ScMn₁₁B in P1 was studied in DFT (r2SCAN), where its E above hull equals 128 meV/atom, its cohesive energy Ec equals 3.51 eV atom⁻¹, its DOS at the Fermi level equals 0.55 per eV per atom, its bare linear specific-heat coefficient γb equals 16.8 mJ/(mol K²) and its density equals 6.02 g/cm3.
Within PBEsol+DMFT, YCo₂Ge₂ in I4/mmm is found to have a Sommerfeld parameter γ of 9.650 mJ/(mol K²).
As measured, Mn2Si (phase not stated) has a density of 6.2 g/cm³ (288 K). Mn2Si in I4/mmm was studied in DFT (r2SCAN), where its E above hull equals 141 meV/atom, its cohesive energy Ec equals 3.91 eV atom⁻¹, its DOS at the Fermi level equals 0.30 per eV per atom, its bare linear specific-heat coefficient γb equals 2.16 mJ/(mol K²) and its density equals 6.38 g/cm3.
BaCu₂Zn₉ in I4₁/amd was studied in DFT (r2SCAN), where its E above hull equals 10 meV/atom, its cohesive energy Ec equals 2.12 eV atom⁻¹, its DOS at the Fermi level equals 0.30 per eV per atom, its bare linear specific-heat coefficient γb equals 8.4 mJ/(mol K²) and its density equals 7.35 g/cm3.
Within PBEsol+DMFT, TiGeSe in P4/nmm is found to have a Sommerfeld parameter γ of 1.443 mJ/(mol K²).
Measurements on U2PtC2 (I4/mmm) find a Sommerfeld coefficient of 150 mJ/(mol K²). Within DFT (r2SCAN), U₂PtC₂ in I4/mmm is found to have an E above hull of 0.0 meV/atom, a cohesive energy Ec of 6.86 eV atom⁻¹, a DOS at the Fermi level of 0.63 per eV per atom, a bare linear specific-heat coefficient γb of 7.50 mJ/(mol K²), a density of 14.55 g/cm3 and a heat of formation with spin-orbit effects included of -0.546 eV atom⁻¹.
Within DFT (r2SCAN), EuNiAl₉ in P6₃/mmc is found to have an E above hull of 6 meV/atom, a cohesive energy Ec of 3.85 eV atom⁻¹, a DOS at the Fermi level of 0.33 per eV per atom, a bare linear specific-heat coefficient γb of 8.5 mJ/(mol K²) and a density of 3.88 g/cm3.
In the lab, NbN (phase not stated) at ambient pressure shows a standard entropy of 8.25 cal/(mol K) (298 K). δ′-niobium nitride (NbN) in P6₃/mmc (at 10 gigapascals) was studied in DFT (r2SCAN), where its entropy at 298.15 K equals 29.14 J/(mol K).